Calculated properties

Q: What does DFT (r2SCAN) give for the Fe-Ir-Pt compound Fe₅IrPt₂ (I4/mmm)?
A: The bare plasma frequency ω_pl is 5.50 eV, the rms band velocity at the Fermi level is 4.57 ×10⁵ m/s, the product of electrical resistivity ρ and carrier mean free path λ is 10.6 ×10⁻¹⁶ Ω m², the lowest Drude plasma frequency is 5.23 eV, the maximum Drude plasma frequency is 6.01 eV and the ρλ product along the best axis is 9.96 ×10⁻¹⁶ Ω m².

Q: What does DFT (r2SCAN) give for silver iron chromium selenide (AgFeCr₄Se₈) (F4̄3m) (at 300 K)?
A: The phononic part of the thermal conductivity is 5.4 W/m-K, the κ_L (isotopically pure) is 5.4 W/m-K, the lattice thermal conductivity κ_L for 100 nm grains is 2.5 W/m-K, the lattice heat diffusivity is 2.9 mm²/s, the ρc_v is 1.83 MJ/(m³ K) and the C_v-weighted anharmonic phonon linewidth as % of frequency is 1.0.